First-principles data

Formula	Symmetry	Method	Result
orthorhombic P2Rb2S6	Immm, #71	r²SCAN+rVV10	electric field gradient Vzz at Rb 2.55 ×10²¹ V/m²; η of the EFG at Rb 0.46; abs(CQ) for Rb 8.22 MHz; highest nuclear quadrupole resonance frequency of rubidium 4.26 MHz; electric field gradient Vzz at P -5.01 ×10²¹ V/m²; η of the EFG at P 0.48
K2AcSbTe4	P2/m	r²SCAN+rVV10	electric field gradient Vzz at Ac 7.85 ×10²¹ V/m²; η of the EFG at Ac 0.76; electric field gradient Vzz at Sb -2.52 ×10²¹ V/m²; η of the EFG at Sb 0.73; abs(CQ) for Sb 33.1 MHz; highest nuclear quadrupole resonance frequency of antimony 9.16 MHz
K2Ni(NO3)4	Cc	r²SCAN+U	electric field gradient Vzz at Ni 1.78 ×10²¹ V/m²; η of the EFG at Ni 0.36; abs(CQ) for Ni 6.96 MHz; highest nuclear quadrupole resonance frequency of nickel 3.56 MHz
rhombohedral B2BaNbO6	R-3, #148	DFT (r2SCAN)	electric field gradient Vzz at Ba 6.00 ×10²¹ V/m²; η of the EFG at Ba 0.07; abs(CQ) for Ba 34.2 MHz; highest nuclear quadrupole resonance frequency of barium 17.1 MHz; electric field gradient Vzz at Nb -14.4 ×10²¹ V/m²; η of the EFG at Nb 0.18
C16H20MnN10O4S2	P-1	r²SCAN+rVV10	electric field gradient Vzz at Mn -3.34 ×10²¹ V/m²; η of the EFG at Mn 0.82; abs(CQ) for Mn 26.7 MHz; highest nuclear quadrupole resonance frequency of manganese 7.26 MHz; electric field gradient Vzz at S 21.2 ×10²¹ V/m²; η of the EFG at S 0.07
orthorhombic Br3PuRb	Pnma, #62	r²SCAN+U	electric field gradient Vzz at Rb 2.27 ×10²¹ V/m²; η of the EFG at Rb 0.89; abs(CQ) for Rb 7.32 MHz; highest nuclear quadrupole resonance frequency of rubidium 4.12 MHz
rhombohedral Al7La3Pd2	R-3m, #166	DFT (r2SCAN)	electric field gradient Vzz at Pd -2.31 ×10²¹ V/m²; η of the EFG at Pd 0.00; abs(CQ) for Pd 36.8 MHz; highest nuclear quadrupole resonance frequency of palladium 11.1 MHz
galenobismutite (Bi2PbS4)	-	r²SCAN+rVV10	electric field gradient Vzz at Pb -9.43 ×10²¹ V/m²; η of the EFG at Pb 0.03